Calculated properties

1. Hf3S2SeTe3 in No. 8: r2SCAN+D3(BJ)-ATM conventional cell volume (18 atoms) 501.9 Å³
2. Rb2MgSiS4 in No. 82: r2SCAN+rVV10 conventional cell volume 425.6 Å³, number of formula units Z 2
3. LiAlSe2 in No. 115: rev-vdW-DF2 conventional cell volume (4 atoms) 90.62 Å³
4. Mg2Pd2Ag in P4/mbm: r2SCAN conventional cell volume 167.9 Å³, number of formula units Z 2